Calculated properties

Formula & Space group & Theory & Isotropic Migdal–Eliashberg critical temperature [K] \\
\hline
Zr8C4N & R-3m & isotropic Eliashberg theory in r²SCAN & 0.0 \\